Computed values

r²SCAN shifted to the HSE06 gap gives Ba2O4Si (space group P2_1/m) a static index of refraction (electronic only) of 1.74, an ε_∞ of 3.02, a n(589 nm) of 1.76, a birefringence in the long-wavelength limit of 0.024, a birefringence at 589 nm of 0.025 and an Abbe number of 51. When Ba2O4Si (Pnma) is measured, the refractive index is 1.83 (at 589 nm, greatest principal value). r²SCAN shifted to the HSE06 gap gives O9Si2Sr3Zr (space group P2_1/c) a static index of refraction (electronic only) of 1.73, an ε_∞ of 2.99, a n(589 nm) of 1.75, a birefringence in the long-wavelength limit of 0.022, a birefringence at 589 nm of 0.024 and an Abbe number of 54. r²SCAN shifted to the HSE06 gap predicts that LaPd2F8 (space group C2/m) has a static index of refraction (electronic only) of 1.82, an ε_∞ of 3.30, a n(589 nm) of 1.94, a birefringence in the long-wavelength limit of 0.167, a birefringence at 589 nm of 0.362 and a direct absorption edge (α = 1 μm⁻¹) of 2.48 eV. r²SCAN shifted to the HSE06 gap predicts that Bi2O8Pb3 (space group C2/m) has a static index of refraction (electronic only) of 2.33, an ε_∞ of 5.43, a n(589 nm) of 2.51, a birefringence in the long-wavelength limit of 0.091, a birefringence at 589 nm of 0.255 and a direct absorption edge (α = 1 μm⁻¹) of 2.47 eV.